DFT results

crystal; symmetry; method; unit cell volume [Å³]; number of formula units Z; volume per atom [Å³]
ScBi3Se2Te4; Pm; rVV10; 328.0; 1; 32.80